Q: What does DFT (r2SCAN) give for La6CoRhIr2 (R3)?
A: The volume of the unit cell (hexagonal axes) is 871.2 Å³ and the number of atoms in the cell is 30.

Q: What does hybrid DFT (HSE06) give for PdAu$_{6}$Al (Fmmm, orthorhombic)?
A: The volume of the unit cell is 537.2 Å³ and the number of atoms in the cell is 32.

Q: What does DFT (r2SCAN) give for ZnZr$_{6}$N$_{3}$ (P2$_{1}$/m, monoclinic)?
A: The volume of the unit cell is 319.6 Å³ and the number of formula units Z is 2.

Q: What does DFT (r2SCAN) give for TlHgInBrCl$_{5}$ (P1, triclinic)?
A: The volume of the unit cell is 283.1 Å³ and the number of formula units Z is 1.

Q: What does revTPSS give for MoRu$_{2}$RhAl$_{2}$ (P4mm, tetragonal)?
A: The volume of the unit cell (Z = 1) is 81.67 Å³ and the volume per atom is 13.61 Å³.

Q: What does DFT (r2SCAN) give for Zr$_{5}$Ge$_{2}$Bi$_{2}$ (Cmce, orthorhombic)?
A: The volume of the unit cell (Z = 4) is 797.0 Å³.

Q: What does DFT-LDA give for HfWN$_{2}$ (P-6m2, hexagonal)?
A: The volume of the unit cell (4 atoms) is 42.28 Å³.

Q: What does PBE+D3 give for lithium metaaluminate (P4/mmm, tetragonal)?
A: The volume of the unit cell (Z = 1) is 30.52 Å³.

Task: estimate the DFT (r2SCAN) result for Rb3AsS4 (I-43m).
Answer: volume of the unit cell (Z = 2) 509.9 Å³ and volume per atom 31.87 Å³

Q: What does DFT (r2SCAN) give for Ca$_{3}$Cu$_{2}$Pb$_{2}$As$_{4}$ (P-3m1, trigonal)?
A: The volume of the unit cell (Z = 1) is 267.9 Å³.

Task: estimate the PET-OMat-S (machine-learned potential) result for CrNbVN$_{3}$ (P-62c, hexagonal).
Answer: volume of the unit cell (12 atoms) 121.7 Å³

Q: What does PET-OMat-S (machine-learned potential) give for VRh2Sn (I4/mmm)?
A: The volume of the unit cell is 123.4 Å³ and the number of atoms in the cell is 8.

Q: What does DFT (r2SCAN) give for La$_{2}$Pd$_{5}$Ge$_{2}$ (P4/mmm, tetragonal)?
A: The volume of the unit cell (9 atoms) is 172.3 Å³ and the volume per atom is 19.14 Å³.

Task: estimate the DFT-LDA result for hcp Ca (P63/mmc).
Answer: volume of the unit cell (2 atoms) 76.60 Å³

Task: estimate the DFT (r2SCAN) result for PaPtGe (Imm2).
Answer: volume of the unit cell 237.1 Å³ and number of atoms in the cell 12

Task: estimate the DFT (PBE) result for In$_{2}$GaAlO$_{6}$ (R3, rhombohedral).
Answer: volume of the unit cell (hexagonal axes) 329.9 Å³ and number of formula units Z 3